Crystal & Space group & System & Method & Magnetic moment per atom [μB/atom] \\
\hline
trigonal K$_2$LiCrCl$_6$ & P-3m1, No. 164 & - & r²SCAN+U+rVV10 & 0.00 \\
triclinic Li$_4$Fe$_3$Sn$_2$V$_3$O$_{16}$ & P1, No. 1 & - & r²SCAN+U & 0.00 \\
tetragonal Re$_3$Fe$_7$Ni$_2$Pd$_2$ & P4mm, No. 99 & constrained to the Mn$_3$Fe$_7$Ni$_2$Pd$_2$ lattice & DFT (r2SCAN) & 1.28 \\
CrGa2S4 & P-3m1 & +0.75% biaxial strain in the (0001) plane & DFT (LDA) & 0.47 \\